Computed values

[r²SCAN+D3(BJ)] N2SeS2O2 (C2/c), pressurized to 2 GPa: lowest Γ-point phonon frequency excluding acoustic modes (imaginary reported as negative) = 30.03 cm^-1
[PET-MAD-S 1.6 (machine-learned potential)] Zn2Mg3Te5 (I-4m2), lattice parameters set to Cd3Zn2Te5 values: lowest Γ-point phonon frequency excluding acoustic modes (imaginary reported as negative) = 35.32 cm^-1
[DFT (PBEsol)] RhV4 (I4/m), lattice parameters set to Ta4Rh values: lowest Γ-point phonon frequency excluding acoustic modes (imaginary reported as negative) = 80.64 cm^-1
[r²SCAN+rVV10] InGeCrF6 (P3), +1.5% uniaxial strain along [11-20], other dimensions held: lowest Γ-point phonon frequency excluding acoustic modes (imaginary reported as negative) = 56.74 cm^-1
[HSE06 hybrid DFT] Al2Cr3ZrC2 (P3m1): lowest Γ-point phonon frequency excluding acoustic modes (imaginary reported as negative) = 101.8 cm^-1
[r2SCAN meta-GGA] Ag2Al2Se3Te (C2), -1% biaxial strain in the (001) plane: lowest Γ-point phonon frequency excluding acoustic modes (imaginary reported as negative) = 24.75 cm^-1, average high-frequency dielectric constant = 6.509, n∞ (orientational average) = 2.551
[HSE06 hybrid DFT] Ti4CN3 (Pmmm): lowest Γ-point phonon frequency excluding acoustic modes (imaginary reported as negative) = 165.3 cm^-1
[PET-OMat-S (machine-learned potential)] Ba2Te2SeS (P1): lowest Γ-point phonon frequency excluding acoustic modes (imaginary reported as negative) = 28.34 cm^-1
[DFT (PBEsol)] AlCsTe2 (C2): lowest Γ-point phonon frequency excluding acoustic modes (imaginary reported as negative) = 19.84 cm^-1, average high-frequency dielectric constant = 4.310, n∞ (orientational average) = 2.076
[DFT (PBEsol)] alpha-Ta2C (P-3m1), +0.8% biaxial strain in the (11-20) plane: lowest Γ-point phonon frequency excluding acoustic modes (imaginary reported as negative) = 122.8 cm^-1
[r²SCAN+D3(BJ)-ATM] Al3InPAs3 (Pmm2), uniaxial strain ε = -1% along [010]: lowest Γ-point phonon frequency excluding acoustic modes (imaginary reported as negative) = 60.79 cm^-1, average high-frequency dielectric constant = 8.633, n∞ (orientational average) = 2.938
[EAM (force field)] CuPtCo (Imm2): lowest Γ-point phonon frequency excluding acoustic modes (imaginary reported as negative) = 113.6 cm^-1